{"formula": "monoclinic Fr4P2S6", "sg": "C2/m", "xc": "r2SCAN+rVV10", "number of 3p electrons per phosphorus atom in filled states": 2.9, "number of 3p electrons per sulfur atom in filled states": 4.9, "VBM-referenced center of mass of the occupied S 3p partial DOS [eV]": -1.63}
{"formula": "Cr5Fe", "sg": "Cmmm", "xc": "r2SCAN", "400–700 nm absorption cross section per volume of a sphere in water in the small-particle limit [μm²/μm³]": 7.3, "700–1350 nm absorption cross section per volume of a sphere in water in the small-particle limit [μm²/μm³]": 2.2}
{"formula": "α-zinc metaphosphate", "xc": "r2SCAN", "bulk modulus B [GPa]": 86}
{"formula": "hexagonal Zn2Ni3O8", "sg": "P6_3mc", "case": "T = 300 K", "xc": "r2SCAN+U", "cubic anharmonic force as a percentage of the harmonic force at classical thermal displacements": 13, "percentage contribution of four-phonon processes to the scattering of heat-carrying phonons": 4, "coherence contribution to lattice thermal conductivity in percent": 2}
{"formula": "tetragonal Np2Se5", "sg": "P4_2/nmc", "xc": "r2SCAN", "Fermi-level density of states g(EF) in the presence of SOC [per eV per atom]": 0.71}
{"formula": "monoclinic SrAgSn4", "sg": "P2_1/m", "xc": "r2SCAN", "Fermi-level density of states g(EF) in the presence of SOC [per eV per atom]": 0.40}
{"formula": "monoclinic Ca2LaNbO6", "sg": "Pc", "case": "La-on-Nb antisite defect (La_Nb)", "xc": "r2SCAN with HSE06 band edges", "zero-phonon line energy E_ZPL for capture of an electron by the defect with charge -1 [eV]": 3.38, "lattice relaxation energy for electron capture by the -1 charge state [eV]": 0.76, "mean phonon energy ħω for electron capture at q = -1 [meV]": 63, "configuration-coordinate crossing-point barrier for electron capture by the -1 charge state [eV]": 2.28, "luminescence band maximum for radiative capture of an electron by the defect with charge -1 [eV]": 2.62, "photoluminescence linewidth at 300 K for recombination of a conduction-band electron with the defect in charge state -1 [eV]": 0.56}
{"formula": "rhombohedral NaCa3Ta4N8", "sg": "R-3m", "case": "uniaxially strained by +1.5% along [11-20]", "xc": "PET-OMat-S (machine-learned potential)", "strain energy [meV/atom]": 2.868, "uniaxial normal stress (compression negative) [GPa]": 5.028}
{"formula": "Ta3Mn", "sg": "P4/mmm", "case": "Hf substituting for Ta (13-fold site), 1 in 24", "xc": "r2SCAN+SOC", "remark": "doubtful: it includes the strain energy of another functional's geometry", "substitution energy [eV]": 0.31}
{"formula": "orthorhombic ZrIr", "sg": "Pnma", "xc": "r2SCAN", "remark": "metallic, and in good metals electrons carry most of the heat", "PBEsol Wiedemann-Franz electronic thermal conductivity κel at 300 K [W m-1 K-1]": 20, "ratio of bulk modulus to shear modulus": 3.33, "longitudinal speed of sound [km s⁻¹]": 4.52, "speed of sound (transverse waves) [km s⁻¹]": 2.09, "average speed of sound [km s⁻¹]": 2.36, "Debye temperature [K]": 266, "κph,min [W m-1 K-1]": 0.70}
{"formula": "Sr2Cu2US5", "sg": "C2/m", "case": "at 300 K", "xc": "r2SCAN", "ω at 50% κph accumulation (100 nm grains) [cm-1]": 49, "ω at 90% κph accumulation (100 nm grains) [cm-1]": 115}
{"formula": "orthorhombic Ti2TaGe6", "sg": "C222", "xc": "r2SCAN", "first-neighbor distance r(Ge–Ge) [Å]": 2.64, "nearest-neighbour Ti–Ge distance [Å]": 2.66, "nearest-neighbour Ta–Ge distance [Å]": 2.69}